| Compound | Space group | Method | Result |
|---|---|---|---|
| YGa2 | P6/mmm | DFT-r2SCAN | unit-cell volume (3 atoms) 62.46 Å³; volume per atom 20.82 Å³ |
| NbAu | P4/mmm | DFT-PBEsol | volume of the unit cell 33.88 Å³; number of atoms in the cell 2; volume per atom 16.94 Å³ |
| ZrSiC2 | P63mc | PET-MAD-S 1.6+D3(BJ) (machine-learned potential) | cell volume (8 atoms) 106.5 Å³ |
| LaCu3Zn2 | Cmmm | DFT-r2SCAN | conventional cell volume (12 atoms) 197.3 Å³ |
| Ga4SbAs3 | Cm | r²SCAN+D3(BJ)-ATM | cell volume (16 atoms) 383.1 Å³ |
| SrCaLi2P2 | P-3m1 | DFT-PBEsol | volume of the conventional unit cell (6 atoms) 119.8 Å³ |
| In3GaSe4 | Pm | r²SCAN+D3(BJ) | unit cell volume 225.5 Å³; number of atoms in the cell 8 |
| TiGa3 | Pm-3m | DFT-r2SCAN | unit cell volume (4 atoms) 61.68 Å³ |
| TiCo | P4/nmm | DFT-PBE | cell volume 54.59 Å³; number of formula units Z 2 |
| BiInTe | Pnma | r²SCAN+rVV10 | conventional cell volume 414.6 Å³; number of formula units Z 4; volume per atom 34.55 Å³ |
| silver thiogallate (AgGaS2) | P3m1 | DFT-PBEsol | volume of the unit cell (4 atoms) 73.36 Å³ |
| fluorite-type PtSn2 | Fm-3m | r²SCAN+rVV10 | cell volume V 269.1 Å³; number of formula units Z 4 |